thallium arsenic selenide (Tl3AsSe3) (R3m, No. 160) by r2SCAN+rVV10 -> unit-cell volume (hexagonal axes, Z = 3) 604.0 Å³